Computed values

Formula & Space group & Method & Remark & Result \\
\hline
Y$_{2}$PdMn$_{3}$In$_{4}$ & P$\bar{4}$m2 & HSE06 & - & volume of the unit cell (10 atoms) 227.6 Å³; volume per atom 22.76 Å³ \\
Ir$_{2}$SbAsSe$_{2}$ & P2$_{1}$ & r2SCAN & - & volume of the unit cell (Z = 2) 227.9 Å³ \\
Fe$_{9}$CoPtPd & Pm & EAM (force field) & - & volume of the unit cell (Z = 1) 141.3 Å³ \\
Mn$_{3}$CuN & R$\bar{3}$m & PET-OMat-S (machine-learned potential) & not the ground state & volume of the unit cell (hexagonal axes) 163.4 Å³; number of formula units Z 3; volume per atom 10.89 Å³ \\
Mn2Fe4GeSi & P-4m2 & r2SCAN & - & volume of the unit cell 95.92 Å³; number of formula units Z 1 \\
SrCa$_{2}$LaIn$_{4}$ & R$\bar{3}$m & r2SCAN & - & volume of the unit cell (hexagonal axes, Z = 3) 726.2 Å³ \\
Ni & Fm-3m & SevenNet-l3i5 (machine-learned potential) & - & volume of the unit cell 43.33 Å³; number of atoms in the cell 4 \\
Rb2ThO3 & C2/m & PBE & - & volume of the unit cell (Z = 4) 498.2 Å³ \\